formula  space group  functional  CIE L*  a* coordinate in CIELAB color space  b* value  CIELAB chroma C*
Al3IrLa2  P6_3/mmc  DFT (r2SCAN)  80  1  1  2
CuPtHfMg  F-43m  DFT (r2SCAN)  68  8  -2  9
ZnPd5  C2/m  DFT (r2SCAN)  85  0.00  5  5
AlZn8Cu2  C2/m  DFT (r2SCAN)  94  -1  5  5